{"compound": "RbLiUSe3", "space_group": "P21/m", "method": "r2SCAN+rVV10", "volume magnetization μ0M [T]": 0.13, "spin polarization at EF [%]": 100}
{"compound": "monoclinic Al₉Pt₃La₂", "space_group": "#15", "method": "r2SCAN", "volume magnetization μ0M [T]": 0.033, "spin polarization at EF [%]": 33}
{"compound": "Ba2Ag2NpS5", "space_group": "C2/m", "method": "r2SCAN+rVV10", "volume magnetization μ0M [T]": 0.14}
{"compound": "ZrV2Fe9", "space_group": "R-3m", "method": "r2SCAN", "volume magnetization μ0M [T]": 1.16, "spin polarization at EF [%]": -28}
{"compound": "hexagonal NiPuAs", "space_group": "#194", "method": "r2SCAN", "volume magnetization μ0M [T]": 1.04, "spin polarization at EF [%]": 82}
{"compound": "CaPuBr6", "space_group": "R-3", "method": "r2SCAN+rVV10", "volume magnetization μ0M [T]": 0.18}
{"compound": "Tl2CaCoF6", "space_group": "R-3m", "method": "r2SCAN+U", "volume magnetization μ0M [T]": 0.22}
{"compound": "monoclinic URbCl₄", "space_group": "#15", "method": "r2SCAN+U", "volume magnetization μ0M [T]": 0.18}
{"compound": "orthorhombic La₅Ge₄", "space_group": "#62", "method": "r2SCAN", "volume magnetization μ0M [T]": 0.040, "spin polarization at EF [%]": 16}
{"compound": "paramontroseite VO₂", "method": "r2SCAN+U", "volume magnetization μ0M [T]": 0.36}
{"compound": "monoclinic HfCrTe₄", "space_group": "#10", "method": "r2SCAN+rVV10", "volume magnetization μ0M [T]": 0.18, "spin polarization at EF [%]": 36}
{"compound": "Zr5FeSn3", "space_group": "P63/mcm", "method": "r2SCAN", "volume magnetization μ0M [T]": 0.070, "spin polarization at EF [%]": -1}
{"compound": "hexagonal Al₇Co₅Sc₆", "space_group": "#193", "method": "r2SCAN", "volume magnetization μ0M [T]": 0.030, "spin polarization at EF [%]": -9}
{"compound": "tetragonal GaIrNiNb", "space_group": "#119", "method": "r2SCAN", "volume magnetization μ0M [T]": 0.20, "spin polarization at EF [%]": 38}
{"compound": "rhombohedral Fe₃MnSi₄", "space_group": "#146", "method": "r2SCAN", "volume magnetization μ0M [T]": 0.68, "spin polarization at EF [%]": -80}
{"compound": "orthorhombic Al₃CuSc₃", "space_group": "#44", "method": "r2SCAN", "volume magnetization μ0M [T]": 0.067, "spin polarization at EF [%]": 16}